DFT results

## Ca2B6O11 (P2_1/c), neutral missing O atom (VO), site 4e at 0.4 0.12 0.1, O-rich
DFT (r2SCAN) results
energy of formation: 6.13 eV

## Cs2PbCu2Cl6 (C2/m)
r2SCAN+rVV10 results
electron effective mass along b: 0.36 m_e
m_e* (12° from [001]): 0.37 m_e
electron effective mass at 12° from the normal to the bc plane: 0.47 m_e

## ReSeS (P2/m)
DFT (r2SCAN) results
density of states within about 0.4 eV of the Fermi energy: 0.324 states/eV per atom

## Co2Si(100)/BeS(110) junction
r2SCAN+rVV10 results
remark: this method failed a lab check: work of separation
work of separation: 1.58 J/m^2

## amorphous silicon-oxygen (33.3 at.% Si and 66.7 at.% O), Tl substituting for Si (TlSi), mean over sites
DFT (r2SCAN) results
remark: the same calculation in HSE06 failed its lab check; a learned potential made the glass
transition level ε(0/−) measured from the VBM: 1.31 eV
transition level ε(−/2−) measured from the VBM: 5.40 eV

## RuSr3NaO6(11-20) surface (R-3c)
DFT (r2SCAN) results
surface formation energy: 1.01 J/m^2

## Ir2W5B14 (Pmmn)
DFT (r2SCAN) results
formation energy per atom: -0.30 eV atom⁻¹

## B2 CdEr
DFT (r2SCAN) results
second-order elastic constant C11: 87.4 GPa
second-order elastic constant C12: 54.7 GPa
second-order elastic constant C44: 49.9 GPa

## CeSiO4 (I41/amd), gap: HSE06, wavelength: 589, thickness: 500
r2SCAN with independent particles and HSE06's gap, where absorption reaches 1 per μm results
remark: by direct transitions alone, 0.06 eV above the indirect gap
E(α = 1 μm⁻¹): 3.39 eV

## Ru2Sm2O7 (Fd-3m)
DFT (r2SCAN) results
remark: 4f levels left out
formation energy relative to the convex hull: 0.0 meV per atom
ρ: 7.50 g/cc
total magnetization excluding 4f moments: 0.00 μB per formula unit

## ordered Ga0.875Al0.125P (F-43m)
DFT (r2SCAN) results
formation energy relative to the convex hull: 2 meV per atom
E_coh per atom: 3.71 eV atom⁻¹
ρ: 3.90 g/cc

## C20H16FeN6O10 (P-1)
r2SCAN+rVV10 results
formation energy per atom: -0.45 eV atom⁻¹

## BaGa3Ge (I4mm)
DFT (r2SCAN) results
remark: metallic, and in good metals electrons carry most of the heat
Pugh's ratio B/G: 1.66
v_l: 3.98 km s⁻¹
v_t: 2.30 km s⁻¹
mean sound velocity v_m: 2.56 km s⁻¹
T_D: 269 K
glass limit of κ_lat: 0.60 W/m·K

## Ag6NiCl12 (R-3)
DFT (r2SCAN) results
mean Ni spin magnetic moment including the spin polarization it induces: 1.52 μ_B

## Mn4SrO8 (C2/m)
r2SCAN+U results
second-order elastic constant C44: 18.8 GPa
second-order elastic constant C55: 21.8 GPa
second-order elastic constant C66: 75.9 GPa
second-order elastic constant C15: -7.8 GPa
second-order elastic constant C25: 5.4 GPa
second-order elastic constant C35: 7.0 GPa

## TaAc3O7 (Cmcm)
hybrid DFT (HSE06) results
calculated minimum direct band gap: 5.12 eV
bandgap calculated with spin–orbit coupling (SOC): 4.88 eV
calculated lowest direct bandgap including spin-orbit interaction: 4.95 eV

## SnZnCuTi (Pmmm)
DFT (r2SCAN) results
absorption cross section per particle volume (C_abs/V) for a small sphere immersed in water, 400 to 700 nm: 13 μm²/μm³
absorption cross section per particle volume (C_abs/V) for a small sphere immersed in water, 700 to 1350 nm: 6.3 μm²/μm³

## SnIn (P4/mmm)
DFT (r2SCAN) results
perceptual lightness L*: 95
CIE a*: -1
colour coordinate b*: 0.00
colour coordinate C* (CIELAB): 1

## BeCd3S4 (I-42m)
DFT (r2SCAN) results
maximum phonon frequency: 518 cm-1
frequency of the highest longitudinal optical (LO) mode at the Γ point: 518 cm-1
average phonon frequency ⟨ω⟩: 223 cm-1
first-moment Debye temperature: 427 K
largest phonon DOS gap: 139 cm-1
zero-point vibrational energy: 41.4 meV per atom

## GdSeBr (Pmmn)
hybrid DFT (HSE06) results
calculated minimum direct band gap: 3.27 eV

## InSb(101) surface (P4_2/mnm), 12.0 Å film
DFT-PBEsol results
conduction band minimum below the vacuum level: 4.14 eV
experimental value: InSb (F-43m): surface electron affinity = 4.59 eV (300 K)

## In4GaB3Sb8 (P3m1)
PET-OMAD-S (machine-learned potential) results
cell volume per atom: 26.8 Å3/atom

## TiZr2N(103) surface (Immm)
the study of adsorption in HSE06 (starting from r2SCAN's structures) results
H adsorption energy (HSE06): -1.137 eV

## ZnSc2O4 (Fd-3m), at 300 K
DFT (r2SCAN) results
κ_L: 15 W/m·K
lattice thermal conductivity without isotope scattering: 15 W/m·K
κ_L at 100 nm grain size: 7.9 W/m·K
lattice thermal diffusivity: 5.6 mm²/s
volumetric heat capacity at constant volume: 2.70 MJ/(m³ K)
heat-capacity-weighted anharmonic phonon linewidth as a percentage of frequency: 1.8

## AlTa3C2 (P6_3/mmc)
DFT-PBEsol results
minimum optical phonon frequency ω_min at the Γ point (imaginary modes negative): 49.79 cm-1

## Cr3NiP6Te2O24 (P1)
r2SCAN+U results
second-order elastic constant C45: -1.4 GPa
second-order elastic constant C46: -0.4 GPa
second-order elastic constant C56: -1.7 GPa

## Cs2GeF2BrCl3 (Fmm2)
DFT (r2SCAN) results
formation energy per atom: -2.04 eV atom⁻¹

## Cu(111) in contact with N-ended tungsten carbide-type TaN(0001)
r2SCAN+rVV10 results
work of separation: 2.97 J/m^2
interfacial work of adhesion (bounded above by 2γ of the metal): 2.97 J/m^2
contact angle: 53.0 degrees
equilibrium interface separation d_eq: 1.59 Å

## AlNa3As2 (Ibam)
DFT (r2SCAN) results
wavenumber of the most intense infrared band: 266 cm-1
intensity of the strongest IR band: 540 km/mol
total intensity of the IR-active modes: 1483 km/mol
highest polar longitudinal optical phonon frequency: 348 cm-1

## Au (Fm-3m)
DFT (r2SCAN) results
density of states within about 0.2 eV of the Fermi energy: 0.271 states/eV per atom
average band velocity magnitude at E_F: 14.23 10⁵ m/s

## InAuS2 (Pccm)
r2SCAN+rVV10 results
second-order elastic constant C11: 28.8 GPa
second-order elastic constant C12: 32.1 GPa
second-order elastic constant C13: 9.0 GPa
second-order elastic constant C22: 92.1 GPa
second-order elastic constant C23: 15.9 GPa
second-order elastic constant C33: 84.5 GPa

## CaSeO4·2H2O (C2/c)
r2SCAN+rVV10 results
nearest-neighbour H–O distance: 0.98 Å
nearest-neighbour Se–O distance: 1.64 Å
nearest-neighbour Ca–O distance: 2.34 Å